DFT results

crystal, space group, theory, remark, result
Li₆S₂Se, I4/mmm, PBEsol+U, -, volume of the unit cell (Z = 2) 285.5 Å³
HgSO4, Pmn21, r2SCAN+rVV10, -, volume of the unit cell 150.7 Å³; number of formula units Z 2
Pd₅Zn₂P, Pbam, DFT-r2SCAN, -, unit cell volume (16 atoms) 228.2 Å³
Ca₃Al₃Si₂NbO₁₄, P321, DFT-PBEsol, -, unit-cell volume 270.5 Å³; number of formula units Z 1
C₅H₉NO₂, P2₁2₁2₁, r2SCAN+rVV10, -, volume of the conventional unit cell (68 atoms) 552.8 Å³
Li₂O, Pnma, DFT-r2SCAN, -, conventional cell volume 90.79 Å³; number of formula units Z 4
Ag₂Cu, P6₃/mmc, AM05, -, cell volume (6 atoms) 90.15 Å³; volume per atom 15.03 Å³
BAs, P6₃/mmc, rev-vdW-DF2, -, conventional cell volume (Z = 2) 73.16 Å³
Cd₃HgTe₄, Pc, DFT-PBEsol, -, unit cell volume (16 atoms) 548.9 Å³
CaTlBi, F-43m, PBE+D3, -, cell volume V (Z = 4) 413.7 Å³
NaOH, P4/nmm, PBE+D3(BJ), -, volume of the unit cell 62.20 Å³; number of formula units Z 2
In₃Al₂PSb₄, R3m, DFT-r2SCAN, -, cell volume V (hexagonal axes) 925.6 Å³; number of atoms in the cell 30
Cd5S3Se2, I-4m2, AM05, -, cell volume V 527.9 Å³; number of formula units Z 2; volume per atom 26.40 Å³
Sr₂Au₆ZnSn, C2/m, DFT-r2SCAN, -, cell volume (Z = 2) 481.0 Å³; volume per atom 24.05 Å³
Na₃Y₂ScSe₆, C2/m, r2SCAN+rVV10, -, cell volume V 583.9 Å³; number of atoms in the cell 24
InBi, P4/nmm, DFT (LDA), -, unit cell volume (Z = 2) 116.2 Å³
SrPtIn₄, Pmma, DFT-r2SCAN, -, volume of the unit cell 297.7 Å³; number of atoms in the cell 12
Zr₄Al₂SbP, Pm, DFT-PBEsol, -, volume of the unit cell 152.9 Å³; number of formula units Z 1
TiIrSi₂, Pmn2₁, DFT-PBEsol, -, unit cell volume (Z = 2) 110.8 Å³
gamma-GaSe, R3m, vdW-DF-cx, -, unit cell volume (hexagonal axes) 293.6 Å³; number of atoms in the cell 12
CuPt-ordered InGaP2, R3m, DFT-PBEsol, -, unit cell volume (hexagonal axes) 272.5 Å³; number of formula units Z 3
LiKSTe₄, I-4, DFT-PBEsol, doubtful: it relaxed to a cell whose proportions differ from the given one's by over 8%, unit cell volume (Z = 2) 475.8 Å³
RbKSe₅, Cm, DFT-PBEsol, -, conventional cell volume 401.2 Å³; number of atoms in the cell 14; volume per atom 28.66 Å³
B₂O₃, P3₂, r2SCANh, -, conventional cell volume 437.4 Å³; number of atoms in the cell 60
TiPd₅Hg₂, P4/mmm, DFT-r2SCAN, -, unit cell volume (8 atoms) 128.7 Å³
MgCd₂Zn₂Se₅, R3m, DFT-PBEsol, -, cell volume V (hexagonal axes) 760.5 Å³; number of formula units Z 3
SrN₆, Fddd, DFT-r2SCAN, -, unit cell volume 834.6 Å³; number of atoms in the cell 56
Sb₂RuFeO₆, Cm, DFT-PBEsol, -, volume of the unit cell (Z = 2) 258.3 Å³
Sr2Eu2In2N, I41/amd, r2SCAN+rVV10, -, volume of the unit cell (28 atoms) 779.8 Å³
BaNi12Be6, R-3m, DFT-r2SCAN, -, unit cell volume (hexagonal axes) 638.4 Å³; number of atoms in the cell 57; volume per atom 11.20 Å³
Li₄Be₂GeSi, P-6m2, DFT-r2SCAN, -, volume of the unit cell 112.6 Å³; number of atoms in the cell 8
CuAuZnGeS₄, I-4, r2SCAN+D3(BJ)-ATM+SOC, -, unit cell volume 312.3 Å³; number of atoms in the cell 16